Q: What does r²SCAN+rVV10 give for WTeSe in C2/m, #12?
A: The density is 9.03 g/cm³, the energy above competing phases is 16 meV/atom, the cohesive energy is 4.88 eV/atom and the states at Fermi level is 0.23 per eV per atom.

Q: What does r2SCAN give for full-Heusler VRu2Ge?
A: The density is 10.10 g/cm³, the energy above competing phases is -76 meV/atom, the cohesive energy is 5.71 eV/atom and the states at Fermi level is 0.65 per eV per atom.

Task: estimate the r2SCAN result for RuNiW in Cmcm, #63.
Answer: density 14.12 g/cm³, cohesive energy 6.23 eV/atom and states at Fermi level 0.447 per eV per atom

Q: What does r2SCAN give for W3TiKSi8N16 in Amm2, #38?
A: The density is 5.13 g/cm³, the energy above competing phases is 15 meV/atom, the cohesive energy is 6.10 eV/atom and the states at Fermi level is 0.14 per eV per atom.

Q: What does r2SCAN give for Mg10Sc3N2 in R-3m, #166?
A: The density is 2.27 g/cm³, the energy above competing phases is 5 meV/atom, the cohesive energy is 3.17 eV/atom and the states at Fermi level is 0.43 per eV per atom.

Q: What does r²SCAN+rVV10 give for Sc2Ge2Te5 in C2/m, #12?
A: The density is 5.67 g/cm³, the energy above competing phases is 57 meV/atom and the cohesive energy is 4.00 eV/atom.

Measurements on MnSe (cubic, Fm-3m) find a density of 5.59 g/cm³ (288 K). Measurements on MnSe (α, Fm-3m) find a cohesive energy of 697.5 kJ/mol, or 3.615 eV per atom (298 K, mass spectrometry).
Task: estimate the r²SCAN+rVV10 result for zinc-blende MnSe in F-43m.
Answer: density 4.54 g/cm³, energy above competing phases 23 meV/atom and cohesive energy 3.99 eV/atom

Task: estimate the PBEsol result for MnSn4 in Im-3m.
Answer: density 7.175 g/cm³, mean distance to the nearest neighbour 2.710 Å, lattice constant a 6.259 Å and mean distance from the Sn site to its 2 nearest neighbours 2.710 Å

Q: What does r²SCAN+rVV10 give for ordered K0.5Li0.5BaOF2 in Cmc21, #36?
A: The density is 4.21 g/cm³, the energy above competing phases is 165 meV/atom and the cohesive energy is 4.63 eV/atom.

Task: estimate the r2SCAN result for BaTiN2 in P4/nmm.
Answer: density 5.55 g/cm³, energy above competing phases -117 meV/atom and cohesive energy 5.60 eV/atom

Q: What does r2SCAN give for Cd6BeS7 in R3, #146?
A: The density is 4.593 g/cm³, the mean distance to the nearest neighbour is 2.394 Å, the lattice constant a is 10.70 Å, the lattice constant c is 9.938 Å and the mean distance from the S site to its first shell of neighbours is 2.437 Å.

Task: estimate the r²SCAN+rVV10 result for InMgBr3 in Pnma, #62.
Answer: density 4.47 g/cm³, energy above competing phases 4 meV/atom and cohesive energy 3.09 eV/atom

Task: estimate the r2SCAN result for Pb2WO5 in C2/m.
Answer: density 7.98 g/cm³, energy above competing phases 5 meV/atom and cohesive energy 5.35 eV/atom

Task: estimate the r²SCAN+rVV10 result for AlTb3S6 in Cmc21, #36.
Answer: density 5.10 g/cm³ and energy above competing phases 4 meV/atom

Task: estimate the r2SCAN result for Hg6NbZr in Amm2, #38.
Answer: density 13.91 g/cm³, mean distance to the nearest neighbour 3.046 Å, lattice constant a 8.654 Å, lattice constant b 6.190 Å, lattice constant c 18.55 Å and mean distance from the Hg site to its 12 nearest neighbours 3.082 Å

Q: What does r²SCAN+rVV10 give for TlAg3In2S6 in C222?
A: The density is 5.36 g/cm³ and the energy above competing phases is 24 meV/atom.